DFT-r2SCAN gives MgFe4Al8 (I4/mmm) a d(log moment)/d(log volume) of 1.82 and a K of 104 GPa.
r²SCAN+U gives SrVO3 (I4/mcm) a d(log moment)/d(log volume) of 0.89 and a K of 176 GPa.
DFT-r2SCAN gives MnNiPtAl (I-4m2) a d(log moment)/d(log volume) of 0.58 and a K of 173 GPa.
DFT-r2SCAN gives YTi2Fe9 (R-3m) a d(log moment)/d(log volume) of 0.82 and a K of 142 GPa.
DFT-r2SCAN predicts that La6Mg2Ag (C2/m) has a d(log moment)/d(log volume) of 6.23 and a K of 27.0 GPa.
r²SCAN+U predicts that Ruddlesden–Popper Sr2LaMn2O7 has a d(log moment)/d(log volume) of 0.34 and a K of 153 GPa.
DFT-r2SCAN predicts that Sc4HfIn5 (P4/mmm) has a d(log moment)/d(log volume) of 0.59 and a K of 77.8 GPa.
DFT-r2SCAN gives Sc2TiAlN (P4/mmm) a d(log moment)/d(log volume) of 4.09 and a K of 124 GPa.
DFT-r2SCAN predicts that TaFeRuGe (F-43m) has a d(log moment)/d(log volume) of 2.10 and a K of 221 GPa.
DFT-r2SCAN gives CrPt2Cu (I4/mmm) a d(log moment)/d(log volume) of 0.89 and a K of 205 GPa.
DFT-r2SCAN predicts that Sr6NiAu2 (R-3) has a d(log moment)/d(log volume) of 2.30 and a K of 17.1 GPa.
DFT-r2SCAN predicts that MnPd4Cu3 (P4/mmm) has a d(log moment)/d(log volume) of 0.27 and a K of 163 GPa.